Q: What does DFT-r2SCAN give for BaAg2Pd (Cmcm)?
A: The unit cell volume is 398.9 Å³ and the number of formula units Z is 4.

Q: What does HISS+SOC give for CsCP (R3m)?
A: The volume of the unit cell (hexagonal axes) is 373.6 Å³ and the number of atoms in the cell is 9.

Q: What does r2SCAN+U give for La₂NiMnO₆ (R32)?
A: The conventional cell volume (hexagonal axes) is 699.6 Å³ and the number of formula units Z is 6.

Task: estimate the DFT-HSE06 result for Ca₄TiSn₃O₁₂ (R3).
Answer: volume of the unit cell (hexagonal axes) 782.4 Å³, number of atoms in the cell 60 and volume per atom 13.04 Å³

Q: What does rigid-ion Morse (force field) give for SrCaAl2O5 (Cm)?
A: The volume of the unit cell is 428.3 Å³ and the number of formula units Z is 4.

Task: estimate the r2SCAN+U result for Lu2Mo2O7 (I41/a).
Answer: volume of the conventional unit cell (Z = 4) 530.6 Å³

Task: estimate the PET-OMat-S (machine-learned potential) result for MoN (P6₃/mmc).
Answer: volume of the conventional unit cell (8 atoms) 80.72 Å³

Task: estimate the DFT-PBEsol result for RbLi₂BiBr₅Cl (P1).
Answer: unit-cell volume 331.7 Å³ and number of atoms in the cell 10

Q: What does PET-OMat-S (machine-learned potential) give for NbZnGa (P6₃/mmc)?
A: The volume of the conventional unit cell (6 atoms) is 95.79 Å³ and the volume per atom is 15.96 Å³.

Task: estimate the DFT-PBE result for CoAuNi2Ge4 (Pm).
Answer: cell volume (Z = 1) 119.6 Å³

Q: What does r2SCAN+rVV10 give for C₆H₁₆F₂N₂O₆SU (P1̄)?
A: The volume of the unit cell (Z = 2) is 612.7 Å³.

Task: estimate the r2SCAN+rVV10 result for SrCaIBr₃ (P2₁/c).
Answer: conventional cell volume 784.8 Å³, number of formula units Z 4 and volume per atom 32.70 Å³